Task: estimate the evGW0 from r2SCAN result for barium tritelluride (#113).
Answer: smallest direct gap from eigenvalue self-consistent GW0 1.85 eV

Task: estimate the HSE06 result for Li2YPuTe4 (#10).
Answer: calculated E_g^dir 1.52 eV

Task: estimate the r²SCAN result for NbSiAs (#129).
Answer: calculated band gap E_g 0.00 eV
Experiment gives NbSiAs (P4/nmm) a band gap of 0 eV (PbFCl type, a metal, no gap).

Task: estimate the r2SCAN+rVV10 result for a neutral H vacancy defect in C4H20MnN4Te2 (#15) (8f site at (0.06, 0.12, 0.33), H-rich conditions).
Answer: defect formation energy (no ionic relaxation) 1.85 eV and variation of the total magnetic moment 1 μ_B

Q: What does r²SCAN give for BaIr4In2Sn4 (#121)?
A: The second-order elastic constant C11 is 215 GPa, the second-order elastic constant C12 is 51.4 GPa, the second-order elastic constant C13 is 83.3 GPa, the second-order elastic constant C33 is 241 GPa, the second-order elastic constant C44 is 81.0 GPa and the second-order elastic constant C66 is 51.5 GPa.

Q: What does r²SCAN give for lautarite Ca(IO3)2 (P21/c)?
A: The E_form is -1.12 eV per atom.
In experiments on it, the formation enthalpy is -239.6 kcal/mol (298 K).

Task: estimate the HSE06 result for CsNi(CN)2Br (I4/mmm).
Answer: calculated E_g^dir 3.86 eV

Q: What does r²SCAN give for NaCm(SeO4)2 (#2)?
A: The energy above the convex hull is 0.0 meV atom⁻¹, the cohesive energy (E_coh) is 4.34 eV per atom, the ρ_calc is 5.53 g/cm3, the net magnetisation is 0.00 μB per formula unit and the ΔH_f (incl. SOC) is -1.607 eV per atom.

Task: estimate the MS-PBEl result for Ni6AlSi (#123).
Answer: electronic density of states near the Fermi level (within about 0.2 eV) 0.554 states/eV per atom, spin polarization ratio near the Fermi energy -65.83 % and largest local spin magnetic moment μ_spin 0.246 μ_B

Task: estimate the r2SCAN+U result for monoclinic iron(III) sulphate.
Answer: energy above the convex hull 0.0 meV atom⁻¹ and ρ_calc 3.18 g/cm3
When Fe2(SO4)3 (rhombohedral, R-3) is measured, the density is 3.1 g/cm³ (298 K).

Task: estimate the r2SCAN+rVV10 result for tetragonal calcium hydride chloride (001) on top of cubic barium stannate (100).
Answer: work of separation 0.301 J/m2, shortest interatomic distance across the interface 2.99 angstrom and interface dipole potential -0.334 eV

Q: What does DD-RSH-CAM give for an O vacancy defect in Mg3ZnO4 (#65) (4h position, fractional coordinates 0.25, 0, 0.5) (remark: further charges may be stable)?
A: The E(+2/+1) - E_VBM is 3.87 eV, the E_CBM - E(+2/+1) is 3.28 eV, the E(+1/0) - E_VBM is 4.50 eV and the E_CBM - E(+1/0) is 2.65 eV.